Calculated properties

At the r2SCAN, quasi-harmonic to first order, at constant pressure, with the electrons' part, if any level, Al2NNb3 (No. 213) shows a r2SCAN isobaric heat capacity at 300 K of 129.6 J/(mol K).

At the PBEsol+DMFT level, the (100) surface of Ni4Rh (No. 87) (film thickness 8.4 Å) shows an electronic specific heat coefficient of 80.40 mJ/(mol K²).